First-principles data

## NaB<sub>6</sub>C<sub>6</sub>N<sub>12</sub>H<sub>30</sub>I [#148]
r²SCAN+rVV10 results
average Bader volume of Na: 8.2 Å3
average Bader volume of B: 2.7 Å3
average Bader volume of C: 12.0 Å3
average Bader volume of N: 17.5 Å3
average Bader volume of H: 6.5 Å3
average Bader volume of I: 53.6 Å3

## CuUCl<sub>6</sub> (copper uranium chloride) [#12]
r²SCAN+U+rVV10 results
computed E<sub>g</sub> (direct): 1.04 eV
computed band gap in the presence of spin-orbit coupling: 0.90 eV

## As<sub>2</sub>CuGa<sub>3</sub>Te<sub>2</sub> [#115]
r2SCAN results
electronic band gap at 300 K from the r2SCAN+rVV10 functional: 0.31 eV

## Mg<sub>5</sub>NiRh<sub>5</sub>P (magnesium nickel rhodium phosphide) [#1], widely separated impurity pair
AM05 results
density of states within about 0.4 eV of the Fermi energy: 0.330 states/eV per atom

## C<sub>12</sub>H<sub>19</sub>N<sub>3</sub>O<sub>3</sub> [#4]
r²SCAN+rVV10 results
average Bader volume of C: 9.3 Å3
average Bader volume of H: 5.4 Å3
average Bader volume of O: 17.3 Å3
average Bader volume of N: 15.0 Å3

## NaHg<sub>2</sub>GaTe<sub>4</sub> (sodium mercury gallium telluride) [#121]
mBJ results
electron band mass: 0.11 m₀

## ScSnBr<sub>5</sub> (scandium tin bromide) [#71]
HSE06 results
computed bandgap energy: 2.64 eV

## half-Heusler NaSbZn [#216]
PBEsol results
minimum optical phonon frequency ω<sub>min</sub> at the Γ point (imaginary modes negative): 152.9 cm-1

## trigonal GeO<sub>2</sub> (10-10) on a Si (110) substrate
r²SCAN+rVV10 with HSE06 band edges results
valence band lineup (GeO<sub>2</sub> measured from Si): -3.70 eV
conduction band lineup (GeO<sub>2</sub> measured from Si): 0.616 eV

## BiScO3 [C2/c]
r2SCAN results
computed bandgap energy: 3.23 eV

## Mo in place of Ti at the interface of C49-TiSi2(010) on Si0.5Ge0.5(001), 1.62×10¹⁴ per cm²
HSE06 results
remark: an idealized interface; the same calculation in r2SCAN failed its lab check
Schottky barrier height for electrons: 0.48 eV
Schottky barrier height to p-type material, φ<sub>Bp</sub>: 0.45 eV

## Br<sub>24</sub>CdCs<sub>16</sub>Hg<sub>7</sub>I<sub>8</sub> [#8], (11-1) slab
r2SCAN results
surface energy σ: 0.11 J/m^2